Computed values

Q: What does r2SCAN meta-GGA give for ZrTi2Ni2Pd2As4 (space group Pm)?
A: The shear modulus is 63.6 GPa, the Young's modulus is 166 GPa, the Poisson ratio is 0.30, the density is 7.65 g/cm³, the hydrostatic bulk modulus is 141 GPa and the universal anisotropy index is 0.12.

Q: What does r2SCAN meta-GGA give for HgZnPdF6 (space group P-31c)?
A: The Curie Weiss temperature is -9.8 K.